DFT results

CoSb3(110) (Im-3) deposited on PbSe(110) (Fm-3m); r2SCAN+rVV10; shortest interatomic distance across the interface: 2.44 Å
orthorhombic BaYAgSe3 (Cmcm), (1 3 0) slab; r2SCAN+rVV10; γ_surf: 0.6 J m-2
tetragonal Hf2PdSi2 (P4/mbm); r²SCAN; unit-cell parameter a: 6.401 Å; length of lattice vector c: 3.997 Å; mass density: 10.54 g/cc; average distance from each atom to its closest neighbor: 2.512 Å
delafossite YbAgO2; r²SCAN; upper limit of the phonon spectrum: 644 1/cm; frequency of the uppermost LO branch as q → 0: 618 1/cm; phonon band center: 270 1/cm; Debye characteristic temperature from the first moment of the phonon spectrum: 518 K; largest gap in the phonon spectrum: 85 1/cm; ZPE: 50.2 meV/atom
tetragonal Ca12Al14O33 (I-4); optB86b-vdW; calculated minimum direct band gap: 1.86 eV; vs expt.: Ca12Al14O33 (I-43d): optical gap = 5.0 eV (approximate value, undoped insulating)
orthorhombic Sr5Bi2Sb2 (Cmce); r2SCAN+rVV10 shifted to the HSE06 gap; long-wavelength refractive index: 3.23; high-frequency dielectric constant: 10.5; n at 589 nm: 3.84; Δn (long-wavelength limit): 0.089; double refraction for 589 nm light: 0.192; direct absorption onset at α = 1 μm⁻¹: 0.77 eV
orthorhombic CaB5O7F3 (Cmc2_1), conduction electrons; HSE06 with spin–orbit coupling; peak τ-scaled power factor σS²/τ at 300 K: 3.4 ×10¹⁰ W/(m K² s); peak τ-scaled power factor σS²/τ at 600 K: 8.9 ×10¹⁰ W/(m K² s); peak τ-scaled power factor σS²/τ at 900 K: 17 ×10¹⁰ W/(m K² s)
Sr2RuZn6 (P-3m1); r²SCAN (remark: metallic, and in good metals electrons carry most of the heat); Pugh's ratio B/G: 2.44; speed of sound (longitudinal): 3.48 km/s; shear wave velocity: 1.79 km/s; mean sound velocity v_m: 2.01 km/s; θ_D: 220 K; κ_L,min: 0.54 W/m·K
cubic Mg4Pd7Si6 (Im-3m); r²SCAN; electric field gradient (EFG) V_zz at magnesium nuclei: 2.45 ×10²¹ V/m²; Mg quadrupolar asymmetry parameter η_Q: 0.00; magnitude of C_Q(Mg): 11.8 MHz; highest Mg NQR frequency: 3.54 MHz; electric field gradient (EFG) V_zz at silicon nuclei: -0.15 ×10²¹ V/m²; Si quadrupolar asymmetry parameter η_Q: 0.00
cotunnite-type PbBr2 (Pnma), hole carriers; r2SCAN with spin–orbit coupling; peak τ-scaled power factor σS²/τ at 300 K: 22 ×10¹⁰ W/(m K² s); peak τ-scaled power factor σS²/τ at 600 K: 32 ×10¹⁰ W/(m K² s); peak τ-scaled power factor σS²/τ at 900 K: 36 ×10¹⁰ W/(m K² s)
orthorhombic Na2CuScF7 (Pnma); r2SCAN+U; calculated electronic band gap: 3.0 eV
monoclinic Ca2InVO6 (P2_1/c), hole carriers; r2SCAN with spin–orbit coupling; thermopower at 600 K for a doping level of 1e+18 cm⁻³: 851 uV/K; thermopower at 600 K for a doping level of 1e+19 cm⁻³: 652 uV/K; thermopower at 600 K for a doping level of 1e+20 cm⁻³: 454 uV/K; thermopower at 600 K for a doping level of 1e+21 cm⁻³: 257 uV/K
tetragonal BaCa2MgNi (P4/mmm); r²SCAN; reflectivity at 450 nm: 50 %; reflectivity at 550 nm: 54 %; reflectivity at 633 nm: 55 %; reflectivity at 650 nm: 55 %
tetragonal HfCu (P4/nmm); r²SCAN; reflectivity at 450 nm: 59 %; reflectivity at 550 nm: 53 %; reflectivity at 633 nm: 53 %; reflectivity at 650 nm: 53 %
tetragonal CaHfNi2BiSb (P-4m2), temperature: 300; r²SCAN; κ_L,c(300 K) from DFT (r2SCAN) + phonon BTE: 6.08 W/m·K
monoclinic CrZrSe4 (P2/m); r2SCAN+rVV10; formation energy per atom: -1.1 eV atom⁻¹